First-principles data

Ga$_{2}$ZnS$_{4}$ (P-42m), Li on the Zn site by HSE06 (remark: further charges may be stable) => trap level E$_{t}$ − E$_{v}$ (0/−) 0.52 eV, trap depth E$_{c}$ − E$_{t}$ (0/−) 2.65 eV
WCsH$_{2}$F$_{8}$ (P-1) by r²SCAN+U shifted to the HSE06 gap => principal refractive index at 589 nm (46° from b) 1.47, n(589 nm) at 29° from c 1.49, refractive index for 589 nm light polarised at an angle of 37° to the a-axis 1.51
Cs2KUSe4 (P2/m) by r²SCAN+rVV10 => magnetic moment per atom 0.0 μB/atom
InMgCa$_{6}$ (I4/mmm) by r2SCAN => 11 component of the elastic stiffness tensor in Voigt notation 41.4 GPa, 12 component of the elastic stiffness tensor in Voigt notation 7.3 GPa, 13 component of the elastic stiffness tensor in Voigt notation 20.0 GPa, 33 component of the elastic stiffness tensor in Voigt notation 28.8 GPa, 44 component of the elastic stiffness tensor in Voigt notation 22.8 GPa, 66 component of the elastic stiffness tensor in Voigt notation 16.3 GPa
TiZrO$_{4}$ (P1), holes by r²SCAN + spin-orbit coupling => maximum S²σ/τ at 300 K 5.9 ×10¹⁰ W/(m K² s), maximum S²σ/τ at 600 K 14 ×10¹⁰ W/(m K² s), maximum S²σ/τ at 900 K 20 ×10¹⁰ W/(m K² s)
ThAsTe (P4/nmm) by r2SCAN => atomic volume 28 Å³/atom
TiSiO$_{4}$ (F-43m) by rigid-ion Morse (force field) => speed of sound (longitudinal, polycrystalline) 8.934 km s⁻¹, v$_{t}$ (polycrystal) 4.216 km s⁻¹, Debye characteristic temperature from elastic data 520.2 K
CaS$_{2}$ (Immm) by PBEsol (remark: without LO-TO splitting) => highest phonon wavenumber at q = 0 (without LO–TO splitting) 461 cm^-1
Pu3Pd4 (R-3) by r2SCAN => ħω_p (intraband, unscreened) 2.20 eV, minimum Drude plasma frequency over polarization directions 1.88 eV, solar absorptance of an opaque sample 44 %, light transmittance τ$_{v}$ of a 10 nm layer 27 %, avg. Im ε$_{inter}$ for λ from 800 to 2500 nm 40
SnCdEu (P6$_{3}$mc) by r2SCAN => europium electric field gradient (V$_{zz}$) 0.01 ×10²¹ V/m², cadmium electric field gradient (V$_{zz}$) 5.97 ×10²¹ V/m², Cd quadrupolar asymmetry parameter η$_{Q}$ 0.00, tin electric field gradient (V$_{zz}$) 1.41 ×10²¹ V/m², Sn quadrupolar asymmetry parameter η$_{Q}$ 0.00
DyAgSe2 (P212121) by r2SCAN (remark: 4f levels left out) => E above hull 10 meV per atom, volumetric mass density 7.18 g/cm³; vs observed: density 7.12 g/cm³ (orthorhombic, AgErSe2 type, X-ray)
SnY$_{4}$C$_{2}$S (P-6m2) by r2SCAN => light transmittance τ$_{v}$ of a 10 nm layer 45 %, spectral width of the indefinite-permittivity range 0.53 eV, avg. Im ε$_{inter}$ for λ from 800 to 2500 nm 6.9
CrPSeS3 (C2/m) by HSE06 => electronic part of the relative permittivity (ε$_{el}$) 6.36, real part of the refractive index 2.52, n$_{max}$ − n$_{min}$ 0.682, optical reflectivity at photon energies below E$_{g}$ 0.187, electronic polarizability volume 19.6 Å³ per formula unit
Al$_{3}$Ta$_{2}$Ti$_{3}$ (Immm) by r2SCAN => orbital-resolved DOS at E$_{F}$ for Ti 3d (eV⁻¹ per Ti atom) 1.06, orbital-resolved DOS at E$_{F}$ for Ta 5d (eV⁻¹ per Ta atom) 0.74, orbital-resolved DOS at E$_{F}$ for Al 3p (eV⁻¹ per Al atom) 0.18
Au2RuCl6 (C2/c) by r²SCAN+rVV10 => ⟨V$_{Bader}$⟩(Au) 25.2 Å3, ⟨V$_{Bader}$⟩(Ru) 12.6 Å3, ⟨V$_{Bader}$⟩(Cl) 25.6 Å3
Au$_{4}$PdTi (C2/m) by r2SCAN => Fermi-level density of states g(E$_{F}$) in the presence of SOC 0.45 per eV per atom
V$_{2}$PdAsTe (P2$_{1}$/m) by r2SCAN => volumetric mass density 7.471 g/cm³, average nearest-neighbor distance ⟨d$_{NN}$⟩ 2.518 Å, a 6.323 Å, unit cell dimension b 3.781 Å, c-axis length 7.643 Å, cell angle beta (conventional cell) 91.94 deg
TiCo7 (P-6m2) by PBEsol (remark: doubtful) => ΔE$_{f}$ -0.1 eV/atom
TiBaSe$_{3}$ (Cmc2$_{1}$) by r²SCAN+rVV10 => modulus of the titanium nuclear quadrupole coupling e²Qq/h 16.0 MHz, maximum titanium nuclear quadrupole resonance (NQR) frequency 3.39 MHz
FeNi$_{2}$GeO$_{6}$ (P1) by r²SCAN+U => 3d-projected electron count per Ni site in the occupied bands 8.1, VBM-referenced center of mass of the occupied Ni 3d partial DOS -3.08 eV, 3d-projected electron count per Fe site in the occupied bands 5.6, VBM-referenced center of mass of the occupied Fe 3d partial DOS -6.07 eV, 4s-projected electron count per Ge site in the occupied bands 0.6, VBM-referenced center of mass of the occupied Ge 4s partial DOS -8.05 eV
ZnCa$_{3}$ON$_{2}$ (P4/mmm), n-type conduction by HSE06 + spin-orbit coupling => maximum S²σ/τ at 300 K 12 ×10¹⁰ W/(m K² s), maximum S²σ/τ at 600 K 28 ×10¹⁰ W/(m K² s), maximum S²σ/τ at 900 K 42 ×10¹⁰ W/(m K² s)
PdSi3P4 (I-42m) by r2SCAN => 11 component of the elastic stiffness tensor in Voigt notation 162 GPa, 12 component of the elastic stiffness tensor in Voigt notation 81.3 GPa, 13 component of the elastic stiffness tensor in Voigt notation 83.7 GPa, 33 component of the elastic stiffness tensor in Voigt notation 169 GPa, 44 component of the elastic stiffness tensor in Voigt notation 72.8 GPa, 66 component of the elastic stiffness tensor in Voigt notation 71.5 GPa
LaCa$_{3}$Ge$_{4}$ (Pmm2) by Meep, on r²SCAN => 365 nm extinction ratio as a wire-grid polarizer 34.3 dB, wire-grid polarizer transmittance at 365 nm 65 %
P$_{2}$Se (P2$_{1}$/m), Pb on the P site (next to 3 P), 1/16 substitution by vdW-DF => calculated maximum gap around the Fermi energy 0.224 eV, calculated electronic gap between occupied and empty levels 0.000 eV
Tl5OCl2F (Cmc21) by r²SCAN+rVV10 => ΔE$_{f}$ -1.1 eV/atom
Au$_{2}$Pd$_{6}$BP (R-3) by r2SCAN => ω$_{p}$ 3.36 eV, Fermi-surface rms average of v$_{F}$ 4.69 ×10⁵ m/s, product of electrical resistivity ρ and carrier mean free path λ 21.9 ×10⁻¹⁶ Ω m², lowest Drude plasma frequency 3.29 eV, Drude plasma energy (maximum over directions) 3.50 eV, ρλ product along the best axis 19.6 ×10⁻¹⁶ Ω m²
CrYSiO$_{5}$ (C2/c) by r2SCAN => largest atomic magnetic moment 2.28 μ_B, net magnetization 0.00 T, magnetic energy difference ΔE = E$_{other}$ − E$_{FM}$ (lowest-energy other order) -18.9 meV per magnetic atom
Ba$_{2}$N (R-3m) by r²SCAN+rVV10 => volumetric mass density 4.61 g/cm³
Nb$_{2}$Ti$_{3}$N$_{6}$ (P-3m1) by r2SCAN => magnetic moment per atom 0.0 μB/atom
ZnSbO$_{2}$Cl (P2$_{1}$/m), antimony-121 Mössbauer spectra by r²SCAN+rVV10 => δ$_{IS}$ (Sb, rel. to InSb) -5.33 mm/s, Sb quadrupole coupling constant 13.66 mm/s, antimony electric field gradient (V$_{zz}$) -31.2 ×10²¹ V/m², Sb quadrupolar asymmetry parameter η$_{Q}$ 0.19
C10H6Br2Cl4CuN2 (C2/c) by HSE06 => calculated lowest direct bandgap 3.03 eV
Nb$_{2}$PdS$_{6}$ (C2/m) by r²SCAN+D3(BJ) => average distance d$_{avg}$ from S to the 3 nearest atoms 2.467 Å